## ordered Cs1.5RbNa0.5As (P3m1)
r²SCAN+rVV10 results
formation energy relative to the convex hull: 63 meV per atom
energy of cohesion: 1.81 eV per atom
mass per unit volume: 3.62 g cm⁻³

## intermetallic Li4RhIn (P21/m)
r2SCAN meta-GGA results
Rh 4d orbital occupancy per atom: 8.8
DOS-weighted average of E − EF over occupied Rh 4d states: -1.62 eV
In 5s orbital occupancy per atom: 1.4
DOS-weighted average of E − EF over occupied In 5s states: -5.66 eV
In 5p orbital occupancy per atom: 2.8
DOS-weighted average of E − EF over occupied In 5p states: -1.85 eV

## intermetallic CaPtCuGa2 (P4/nmm)
r2SCAN meta-GGA results
N_3d(EF) of Ca in states/(eV·Ca atom): 0.40
N_5d(EF) of Pt in states/(eV·Pt atom): 0.24
N_3d(EF) of Cu in states/(eV·Cu atom): 0.099
N_4s(EF) of Ga in states/(eV·Ga atom): 0.064
N_4p(EF) of Ga in states/(eV·Ga atom): 0.49

## intermetallic Sr4Pt2Au (R-3m), (0001) surface plane, 8.5 Å thick
HSE06 hybrid DFT results
DOS near EF (about ±0.2 eV): 0.395 states/eV per atom

## intermetallic La4Pt3Cu (Pm)
r2SCAN meta-GGA results
400–700 nm absorption cross section per volume of a sphere in water in the small-particle limit: 18 μm²/μm³
700–1350 nm absorption cross section per volume of a sphere in water in the small-particle limit: 6.7 μm²/μm³

## LN-type ZnSnO3
r2SCAN meta-GGA results
remark: signs depend on the cell's orientation
piezoelectric stress constant (e15): -0.46 C m⁻²
piezoelectric stress constant (e22): -0.06 C m⁻²
piezoelectric stress constant (e31): -0.89 C m⁻²
piezoelectric stress constant (e33): -0.54 C m⁻²

## PbLaPaO2 (I4mm)
r2SCAN meta-GGA results
N(EF) including spin-orbit coupling: 0.76 per eV per atom

## glassy Ti/Na-doped SiO2 (12 cation % Ti and 6 cation % Na)
r²SCAN+rVV10 results
remark: a learned potential made the glass
mass density ρm: 2.331 g cm⁻³
Young's modulus: 60.843 GPa
average cation coordination number: 4.167
bond length averaged over all bonds: 1.723 Å
formation energy: -2.972 eV per atom

## Cs2TaAt6 (I4/mmm)
HSE06 hybrid DFT results
calculated electronic band gap: 0.95 eV

## GeP2S6 (R3)
HSE06 + SOC results
intrinsic thermopower at 900 K: -278 μV/K

## TaW3Mo4 (Pmmm)
HSE12s results
average volume per atom: 15.8 Å³ per atom

## Sr3Ag2Mg2P4 (P-3m1), +2% biaxial strain in the (10-10) plane
TASK results
calculated electronic band gap: 0.84 eV

## La4ReSi5O18 (P1)
r2SCAN meta-GGA results
remark: the magnetic order is undecided
maximum atomic magnetic moment μ_max: 0.36 μB
saturation magnetisation μ_0M_s: 0.03 T
E(lowest non-FM order) − E(FM): 0.0 meV per magnetic atom

## intermetallic Y3Mg2Ru (Cmmm), (110) surface plane
r2SCAN meta-GGA results
work function φ: 3.12 eV

## intermetallic Ru2PtGa3 (Cmmm)
r2SCAN meta-GGA results
real part of the relative permittivity at 633 nm: 4.5
imaginary part of the dielectric function at 633 nm: 18

## calcium ruthenium germanide CaRuGe (P4/nmm)
r2SCAN meta-GGA results
real part of the relative permittivity at 633 nm: 3.8
imaginary part of the dielectric function at 633 nm: 14

## C11H10O3N2S (Cm)
r²SCAN+rVV10 results
Vzz at the S nucleus: 15.2 ×10²¹ V/m²
quadrupole asymmetry parameter for sulfur: 0.37
abs(CQ) for S: 25.4 MHz
highest NQR transition frequency for S: 13.0 MHz

## Ti4Ta2PtAu3C4 (R-3m)
r2SCAN meta-GGA results
net spin moment: 0.00 μB per atom

## potassium silver gold oxide K2AgAuO4 (Amm2)
HSE06 hybrid DFT results
calculated electronic band gap: 2.30 eV

## intermetallic Mg3Pd6Al (P21/m)
r2SCAN meta-GGA results
electronic DOS at the Fermi energy: 0.30 per eV per atom

## LiAsF6 (R-3), point defect H_{i}
HSE06 hybrid DFT results
(+/0) level relative to the valence band maximum: 5.70 eV
(+/0) level's depth below the conduction band minimum: 2.68 eV
(0/-) level relative to the valence band maximum: 5.98 eV
(0/-) level's depth below the conduction band minimum: 2.40 eV

## NiRhPd2 (Cm)
r2SCAN meta-GGA results
local magnetic moment on Ni: 1.10 μB
local magnetic moment on Rh: 0.96 μB

## europium chloride Eu2Cl5 (C2/c)
r²SCAN+rVV10 results
saturation magnetisation μ_0M_s: 0.87 T
DOS spin polarization at EF: 100 %

## Y4SbTe3 (I4/mmm)
r²SCAN+rVV10 results
N_4d(EF) of Y in states/(eV·Y atom): 0.82
N_5s(EF) of Sb in states/(eV·Sb atom): 0.005
N_5p(EF) of Sb in states/(eV·Sb atom): 0.095
N_5s(EF) of Te in states/(eV·Te atom): 0.007
N_5p(EF) of Te in states/(eV·Te atom): 0.075